Ta5Ge3B (space group P63/mcm) by r²SCAN → unit cell volume 272.5 Å³, number of formula units Z 2